DFT results

Mg₆Ag₅In (Immm) was studied in r2SCAN, where its colour CIELAB (L*) equals 93, its colour CIELAB (a*) equals -1, its colour CIELAB (b*) equals -1 and its colour CIELAB (C*) equals 2. Within r2SCAN, cubic Laves phase TaBe₂ is found to have a colour CIELAB (L*) of 76, a colour CIELAB (a*) of 9, a colour CIELAB (b*) of 2 and a colour CIELAB (C*) of 9. Within r2SCAN, USiSe (I4/mmm) is found to have a colour CIELAB (L*) of 69, a colour CIELAB (a*) of 0.00, a colour CIELAB (b*) of 3 and a colour CIELAB (C*) of 3. HfCrAl₆ (P4/mmm) was studied in r2SCAN, where its colour CIELAB (L*) equals 80, its colour CIELAB (a*) equals -1, its colour CIELAB (b*) equals 2 and its colour CIELAB (C*) equals 2. Li2CdSn (F-43m) was studied in r2SCAN, where its colour CIELAB (L*) equals 78, its colour CIELAB (a*) equals 0.00, its colour CIELAB (b*) equals -6 and its colour CIELAB (C*) equals 6. Within r2SCAN, Tb₂Ni₂In (Cmmm) is found to have a colour CIELAB (L*) of 78, a colour CIELAB (a*) of 2, a colour CIELAB (b*) of 3 and a colour CIELAB (C*) of 4. Ca6Zn5Al (Cmmm) was studied in r2SCAN, where its colour CIELAB (L*) equals 78, its colour CIELAB (a*) equals -5, its colour CIELAB (b*) equals -5 and its colour CIELAB (C*) equals 7. Sc₃IrPd₂ (P4/mmm) was studied in r2SCAN, where its colour CIELAB (L*) equals 72, its colour CIELAB (a*) equals 1, its colour CIELAB (b*) equals 17 and its colour CIELAB (C*) equals 17.